Calculated properties

Q: What does vdW-DF2 give for Al5PSb4 (#160) (at 1.5 GPa)?
A: The volume is 29.0 Å³/atom.

Task: estimate the r2SCAN result for Hf2Zr2Si7P (#2).
Answer: volume 16.7 Å³/atom

Task: estimate the r2SCAN result for CuCoS4 (P2/m).
Answer: volume 15.4 Å³/atom

Task: estimate the r2SCAN result for BaCu2(TeO3)2Cl2 (#4).
Answer: volume 17.6 Å³/atom